| crystal | symmetry | theory | result |
|---|---|---|---|
| Mn2LaSiN | Cmcm | r²SCAN | root-mean-square displacement of La along one axis at 0 K 0.033 Å; root-mean-square displacement of Mn along one axis at 0 K 0.041 Å; root-mean-square displacement of Si along one axis at 0 K 0.049 Å; root-mean-square displacement of N along one axis at 0 K 0.059 Å |
| Cr3B2 | P4/mbm | r²SCAN | root-mean-square displacement of Cr along one axis at 0 K 0.036 Å; root-mean-square displacement of B along one axis at 0 K 0.053 Å |
| Lu4Ca3O9 | R3 | r²SCAN | root-mean-square displacement of Ca along one axis at 0 K 0.049 Å; root-mean-square displacement of Lu along one axis at 0 K 0.029 Å; root-mean-square displacement of O along one axis at 0 K 0.058 Å |
| ordered W0.5Mo0.5S2 | P-6m2 | r²SCAN+rVV10 | root-mean-square displacement of W along one axis at 0 K 0.027 Å; root-mean-square displacement of Mo along one axis at 0 K 0.031 Å; root-mean-square displacement of S along one axis at 0 K 0.044 Å |